First-principles data

According to PBEsol+DMFT, IrCo3 in Imm2 (+1.6% biaxial strain in the (001) plane, other dimensions held) has an electronic specific heat coefficient Cel/T of 49.32 mJ/(mol K²).